DFT results

When Ba2AgBi (space group Fm-3m, No. 225) is calculated with r2SCAN+rVV10, the net magnetic moment μ is 0.00 Bohr magnetons per atom. We ran PBEsol on rocksalt SnTe (space group Fm-3m, No. 225) and found that its a-axis length is 6.280 Å, its theoretical density is 6.606 g/cm^3, its ⟨dNN⟩ is 3.140 Å and its average bond length from Sn to its 6 closest atoms is 3.140 Å. Measurements on SnTe (Fm-3m) find a = 6.313 Å (300 K) and a density of 6.45 g/cm³ (cubic).